Computed values

At the hybrid DFT (HSE06) level, Sr2HfO4 (strontium hafnium oxide) (P42/ncm) shows a magnetic moment per formula unit of 0.00 μB.
According to DFT (r2SCAN), intermetallic Mg6Pt (Cmcm) has a total magnetic moment per formula unit of 0.00 μB.
At the HISS level, NbFe4 (I4/mmm) (remark: doubtful: it relaxed to a cell whose proportions differ from the given one's by over 8%; another spin order may be lower) shows a net moment per formula unit of 10.10 μB.
According to r2SCAN+U, Mn3(P2O7)2 (P-1) has a net moment of 13.00 μB/formula unit.
At the HSE12 level, intermetallic Co5PtCu (I4mm) (remark: doubtful: the cells may be in different spin or electronic states, so their differences needn't come from the stated change; another spin order may be lower) shows a M_tot of 10.26 μB per formula unit.
At the rev-vdW-DF2 level, SbTe (P-3m1) shows a magnetic moment per formula unit of 0.00 μB.
According to r2SCAN+rVV10, Ta5Ti4C8F2 (P-3m1) has a net moment of 0.00 μB/formula unit.
At the DFT (r2SCAN) level, ZrSnTe (zirconium tin telluride) (P4/nmm) shows a magnetic moment per formula unit of 0.00 μB.
At the v2-sregTM level, intermetallic Co3AgCu3 (Imm2) (remark: another spin order may be lower) shows a magnetic moment per formula unit of 4.90 μB.
At the DFT (r2SCAN) level, Ag3BiAl4O12 (Im-3) shows a total spin moment per formula unit of 0.00 μB.
At the DFT (r2SCAN) level, Li2Ho3F11 (lithium holmium fluoride) (P1) (remark: 4f moments left out) shows a magnetic moment of 0.00 μB per formula unit.
At the hybrid DFT (HSE06) level, Na2RaAs2 (sodium radium arsenide) (I4/mmm) shows a net moment m per formula unit of 0.00 Bohr magnetons.
According to r2SCAN+rVV10, Ag5TiS4 (silver titanium sulfide) (P-1) (remark: the magnetic order is undecided) has a net magnetic moment of 0.5 μB/formula unit.
According to DFT (PBEsol), PbSn3(PO4)4 (P21) has a magnetic moment per formula unit of 0.00 μB.
At the r2SCAN+rVV10 level, Cd4ZnS5 (I-4) shows a M_tot of 0.00 μB per formula unit.
At the DFT (r2SCAN) level, Al2LiAsS2 (I-4m2) shows a total magnetic moment of 0.00 μB/formula unit.
At the DFT (r2SCAN) level, Li6TlGe (lithium thallium germanide) (P4/mmm) shows a net moment m per formula unit of 0.00 Bohr magnetons.
According to DFT (PBEsol), intermetallic FeCo3Ni (R3m) (remark: another spin order may be lower) has a total magnetic moment of 7.80 μB per formula unit.
According to r2SCAN+rVV10, Cu3Au-type Ir3Zr has a magnetic moment per formula unit of 0.00 μB.
At the r2SCAN+rVV10 level, NpO8I2 (P21/c) shows a magnetic moment of 1.00 μB per formula unit.
According to DFT (r2SCAN), UCr4C4 (uranium chromium carbide) (I4/m) has a magnetic moment per formula unit of 0.00 μB.
At the rev-vdW-DF2 level, TiNbS (titanium niobium sulfide) (P4/nmm) shows a net moment m per formula unit of 0.00 Bohr magnetons.
At the r2SCANh level, AuInGa14O24 (gold indium gallium oxide) (P1) shows a total spin moment of 0.00 μB per formula unit.
At the DFT (r2SCAN) level, intermetallic CoNi3Au3In3 (P3m1) (remark: another spin order may be lower) shows a total spin moment of 1.49 μB per formula unit.